Ti$_{2}$GeN$_{4}$ [#227] by r2SCAN meta-GGA -> net spin moment 0.00 μB/atom